Calculated properties

compound & symmetry & case & theory & remark & energy of substitution [eV] \\
\hline
Na5CuO2Te & P4/mmm & I substituting for Te, 1 in 4 & DFT (PBEsol) & doubtful: it includes the strain energy of another functional's geometry & 0.22 \\
RuIr & Cm, monoclinic & Au substitutional on Ru (AuRu) (site 5 of 5), 1 in 15 & DFT-LDA & doubtful: it includes the strain energy of another functional's geometry & 1.53 \\
YSeO$_{3}$F & P2$_{1}$/c, monoclinic & S substitutional on Se (SSe), 1 in 4 & HSE06 hybrid DFT & - & -1.08 \\
Cd6SSe3Te2 & Pm & Bi substituting for Te (site 1 of 2), 1 in 8 & HSE06 hybrid DFT & - & 2.23 \\